First-principles data

hexagonal Ni7Ge4 in P-6m2, No. 187, point defect V_Ge^× (10-fold site), periodic cell with 33 atoms
functional: LDA
density of states within about 0.4 eV of the Fermi level: 0.641 states/eV per atom

hexagonal ZrRuC in P-62m, No. 189
functional: PBEsol
density of states within about 0.2 eV of the Fermi level: 0.525 states/eV per atom
shear modulus (Hill average): 137.2 GPa
Young's modulus (Hill average): 351.7 GPa
elastic constant C11: 445.1 GPa
elastic constant C12: 175.4 GPa
elastic constant C13: 187.6 GPa

cubic LiPt7 in Fm-3m, No. 225
functional: r2SCAN
bulk modulus: 242 GPa

monoclinic Ga2O3, (S_O + Ga_i) complex
functional: HSE06
remark: S_O–Ga_i(+3) may not be converged
net spin moment (charge +3): 0 μB

lithium formate monohydrate (CH3LiO3)
functional: r2SCAN+rVV10 and r2SCAN
elastic constant (C44): 5.2 GPa
elastic constant (C55): 18.3 GPa
elastic constant (C66): 4.8 GPa

VCr4Al in F-43m
functional: r2SCAN+rVV10
density of states within about 0.4 eV of the Fermi level: 0.532 states/eV per atom

chalcopyrite AgGaSe2
functional: r2SCAN
remark: signs depend on the cell's orientation
second-harmonic coefficient (d14): 43.8 pm/V

D03 TaW3
functional: r2SCAN
colour CIELAB (L*): 78
colour CIELAB (a*): 3
colour CIELAB (b*): 1
colour CIELAB (C*): 4

Pd8AsS2 in C2/m
functional: r2SCAN
states at the Fermi level per eV per atom of its element (Pd 4d): 0.45
states at the Fermi level per eV per atom of its element (As 4s): 0.24
states at the Fermi level per eV per atom of its element (As 4p): 0.34
states at the Fermi level per eV per atom of its element (S 3p): 0.56

CdMg4O5 in I-4m2
functional: r2SCAN
volume: 13 Å³ per atom

monoclinic C6H13Cl2Fe2NO11 in Cc, No. 9
functional: r2SCAN+U+rVV10
field gradient Vzz (N): 1.76 ×10²¹ V/m²
field gradient's asymmetry (N): 0.30
quadrupole coupling size (N): 0.869 MHz
highest NQR line (N): 0.716 MHz

V2RhIr3 in Cmmm
functional: r2SCAN
shear modulus: 160 GPa
Young's modulus: 410 GPa
Poisson ratio: 0.28
density: 15.8 g/cm³
hydrostatic bulk modulus: 308 GPa
universal anisotropy index: 0.40

tetragonal CoNi2Zn3 in P4/mmm, No. 123
functional: PBEsol
volume: 11 Å³ per atom

NiV2Se4, (010) film, about 8 Å thick
functional: PBEsol
density of states within about 0.2 eV of the Fermi level: 0.803 states/eV per atom

rhombohedral BaNi2Cd in R-3m, No. 166
functional: r2SCAN
lowest optical phonon at the zone centre (negative if imaginary): 47.68 cm⁻¹

hexagonal Ni5Zn in P-62m, No. 189
functional: r2SCAN
net moment: 0.4 μB per atom

orthorhombic ordered Rb0.75K0.25Br in Cmmm, No. 65
functional: HSE06
computed band gap: 5.5 eV

tetragonal Pd4CuAu in P4/mmm, No. 123
functional: r2SCAN
interband ε2 (0.5 eV): 69
interband ε2 (0.75 eV): 53
interband ε2 (1 eV): 38
interband ε2 (1.25 eV): 30
interband ε2 (1.5 eV): 24
interband ε2 (2 eV): 17

monoclinic Zr8NbBi2 in C2/m, No. 12
functional: r2SCAN
elastic constant (C46): 12.7 GPa

orthorhombic ZrPt2 in Immm, No. 71, cell parameters taken from NbPt2
functional: PBEsol
lowest optical phonon at the zone centre (negative if imaginary): 103.3 cm⁻¹

orthorhombic CuNbS3 in Pnma, No. 62, point defect P_S, 4c position, (x, y, z) = (0.28, 0.25, 0.4), growth chemical potentials minimizing the defect's E_form
functional: r2SCAN with HSE06 band edges
formation energy with Fermi level at valence band top (charge 0): 2.56 eV
formation energy with Fermi level at valence band top (charge -1): 2.60 eV

Pt(100) on top of ZrRh3(100), coincidence cell 2
functional: r2SCAN+rVV10
work of separation: 6.27 J/m²
shortest distance across: 2.78 Å
contact potential: 1.28 eV

monazite-type SrSeO4, hole transport
functional: HSE06+SOC
remark: The holes are so heavy that they may hop rather than move in bands, which the calculation assumes
Seebeck coefficient at 600 K (doping 1e+18 per cm³): 823 μV/K
Seebeck coefficient at 600 K (doping 1e+19 per cm³): 624 μV/K
Seebeck coefficient at 600 K (doping 1e+20 per cm³): 426 μV/K
Seebeck coefficient at 600 K (doping 1e+21 per cm³): 228 μV/K

Sn4SSe2Te in R3m
functional: PET-MAD-S 1.6 (machine-learned potential)
volume: 28 Å³ per atom

YN(100)/cubic CdS(110) heterojunction
functional: r2SCAN+rVV10 with HSE06 band edges
valence offset (film less substrate): 0.97 eV
conduction offset (film less substrate): -0.08 eV

orthorhombic PaTa3O10 in Fddd, No. 70
functional: r2SCAN
computed least direct gap: 3.47 eV
computed band gap with spin-orbit coupling: 3.35 eV

trigonal Mn2HfO6 in P-31m, No. 162
functional: r2SCAN+U
largest atomic moment: 2.57 μB
magnetisation: 0.00 T
lead of parallel spins over the best other order: -2 meV per magnetic atom

orthorhombic PbGa4Ge3Sb4O24 in Pmm2, No. 25, temperature: 300, bands: hse06, carriers: electrons, doping: 19
functional: AMSET (r2SCAN's bands fitted to HSE06's, with spin-orbit coupling)
Seebeck coefficient with 10¹⁹ electrons per cm³ at 300 K by AMSET: -108 μV/K
peak power factor with electrons at 300 K by AMSET: 3.4 μW/(cm K²)
peak power factor with electrons at 300 K by AMSET along the best axis: 3.9 μW/(cm K²)
ratio of the best axis's peak power factor with electrons at 300 K by AMSET to the worst axis's at that doping: 1.3
peak figure of merit with electrons at 300 K for an assumed lattice: 0.10

trigonal Ce2TeS2 in P-3m1, No. 164
functional: HSE06
computed least direct gap: 2.66 eV

triclinic AlPO4 in P-1, No. 2
functional: HSE06
computed least direct gap: 6.58 eV

SrYGa3O7 in Cmm2
functional: r2SCAN shifted to the HSE06 gap
onset of direct absorption at 1 per μm: 5.01 eV
computed onset above band gap: 0.03 eV
onset of direct absorption at 10 per μm: 5.77 eV
direct absorption at 589 nm: 0.00 per μm
efficiency of an ideal solar cell 0.5 μm thick by direct absorption: 0.0 %

monoclinic Li2Y2US6 in C2/m, No. 12
functional: r2SCAN
largest spin moment within a sphere: 1.89 μB